wurtzite CdTe by PET-OMAD-S (machine-learned potential) => unit cell volume (Z = 2) 137.1 Å³
Sn3O (P312) by MACE-MPA-0 (machine-learned potential) => unit cell volume (Z = 6) 576.4 Å³
Cd2SeTe (R-3m, #166) by DFT (PBE) => unit cell volume (hexagonal axes) 314.9 Å³, number of formula units Z 3
CaAuP (P63/mmc, #194) by DFT (r2SCAN) => unit cell volume (6 atoms) 124.5 Å³
Sc4NbZn5 (P4/mmm) by DFT (r2SCAN) => unit cell volume 178.2 Å³, number of formula units Z 1, volume per atom 17.82 Å³
KRuF6 (R-3, #148) by DFT (PBEsol) => unit cell volume (hexagonal axes) 355.0 Å³, number of formula units Z 3, volume per atom 14.79 Å³
CaCo2SiSb (I4mm, #107) by BEEF-vdW => unit cell volume (Z = 2) 175.4 Å³, volume per atom 17.54 Å³
PtCuSi (Pnma, #62) by DFT (r2SCAN) => unit cell volume (Z = 4) 172.1 Å³
Ge3SiO8 (P-421m, #113) by DFT (r2SCAN) => unit cell volume 215.0 Å³, number of formula units Z 2, volume per atom 8.960 Å³
Ga6BAs7 (R3m, #160) by DFT (PBEsol) => unit cell volume (hexagonal axes) 899.0 Å³, number of atoms in the cell 42, volume per atom 21.40 Å³
FeRhPtNi (Pmmm) by SevenNet-0 (machine-learned potential) => unit cell volume 52.47 Å³, number of formula units Z 1
Nb2RhNiCu2Al2 (P-4m2, #115) by r2SCAN+rVV10 => unit cell volume (Z = 1) 111.2 Å³